DFT results

Boltzmann equation in PET-OMat, on a structure that the potential relaxed and DFT didn't gives copper platinum oxide (CuPtO2) (space group Pmna, No. 53) (temperature: 300, grain: 50) a mean lattice thermal conductivity in grains of 50 nm at 300 K by the Boltzmann equation in a learned potential of 10.00 W/(m K).